First-principles data

r2SCAN+U run on Zn9Mn3(PO4)8 in P-1 finished: dE_g/dP = 16.4 meV/GPa, calculated volume deformation potential of the band gap aV = -1.19 eV, d ln μ/d ln V of the magnetic moment μ = 0.01, bulk modulus = 72.3 GPa
r2SCAN+rVV10 run on non-crystalline Ge21Si18As27Se34 (at.%) (remark: a learned potential made the glass; this method failed its lab check; its conductivities tend to be low) finished: Allen–Feldman (AF) thermal conductivity at room temperature = 0.188 W m⁻¹ K⁻¹, α(300 K) = 0.130 mm²/s
r2SCAN run on SrSeO3 in Pnma, (100) surface, 6.2 Å film finished: CBM depth below vacuum = 0.90 eV
MACE-MPA-0 (machine-learned potential) run on IrCo2 in P-3m1 finished: elastic modulus C44 = 114.2 GPa, Hill-averaged Poisson ratio = 0.274, longitudinal wave velocity of the polycrystalline aggregate = 5.652 km s⁻¹, transverse elastic wave velocity in the polycrystal = 3.152 km s⁻¹, Debye temperature ΘD from the average sound velocity = 450.8 K
r2SCAN+rVV10 run on Nb6SI9 in P-1 finished: effective mass of holes at an angle of 3° to [111] = 3.4 m0, hole effective mass at 21° from the a axis = 5.9 m0, effective mass of holes at an angle of 18° to [01−1] = 8.2 m0
r2SCAN run on Ca2RhSnGe in C2/m finished: electric field gradient (EFG) Vzz at rhodium nuclei = 4.56 ×10²¹ V/m², ηQ(Rh) = 0.42, electric field gradient (EFG) Vzz at tin nuclei = 14.6 ×10²¹ V/m², ηQ(Sn) = 0.89, electric field gradient (EFG) Vzz at germanium nuclei = 7.55 ×10²¹ V/m², ηQ(Ge) = 0.35
r2SCAN+U run on NaCo2CrF8 in Cmmm finished: electron density-of-states effective mass = 3.6 m0, conduction-band effective DOS at room temperature = 1.7e+20 cm^-3, splitting between the lowest CB and the next like-spin CB = 0.37 eV, hole effective mass = 18 m0, m*_DOS,h = 16 m0, effective density of states for holes at room temperature = 1.6e+21 cm^-3
r2SCAN+rVV10 run on Bi2In4S9 in P2_1/m finished: E_f = -0.67 eV atom⁻¹
r2SCAN+rVV10 run on TlPb2Cl6 in P4_2/mnm finished: average Tl Bader charge = 1.05 e, average Pb Bader charge = 1.36 e, average Cl Bader charge = -0.63 e
PBEsol run on ZnSiN2 in I-42d finished: effective mass of electrons = 0.35 m0
r2SCAN+U run on MnAm(SeO3)2Cl in P-1 finished: hull distance = 0.0 meV/atom, theoretical density = 5.48 g cm⁻³, formation enthalpy with spin-orbit coupling = -1.794 eV atom⁻¹
r2SCAN run on Y5Sc4Ir4 in I4/m finished: real part of the relative permittivity at 633 nm = 0.02, dielectric loss factor ε″ at 633 nm wavelength = 16